Calculated properties

DFT (r2SCAN) run on BiIn5 (space group C2/m, no. 12) finished: Drude plasma energy ħΩ_p = 7.61 eV, root mean square (RMS) electron velocity on the Fermi surface = 11.6 ×10⁵ m/s, resistivity–mean free path product (ρλ) = 10.2 ×10⁻¹⁶ Ω m², minimum unscreened plasma frequency = 7.10 eV, Drude plasma energy (maximum over directions) = 8.20 eV, ρλ product along the best axis = 8.82 ×10⁻¹⁶ Ω m²
r2SCAN with HSE06's shift run on amorphous Ge–Te–S (7 at.% Ge, 8 at.% Te and 85 at.% S) (remark: a learned potential made the glass; this method failed a lab check: Tauc gap, between like materials) finished: computed E_g (Tauc) = 1.981 eV
r2SCAN+U run on cerium(III) oxychloride (CeOCl) (space group P4/nmm, no. 129) finished: net magnetization = 0.33 μB/atom
DFT (r2SCAN) run on ZnCo2Gd2(001) (space group Immm, no. 71) finished: E_vac − E_F = 2.43 eV